## Al8C2S7O [Cm]
MACE-MPA-0+D3(BJ) (machine-learned potential) results
remark: doubtful: the cell and its end members may not have kept one structure
ΔH_mix relative to Al4CO4 (Cmc21) and Al4CS4 (Cmc21): 72.15 meV per atom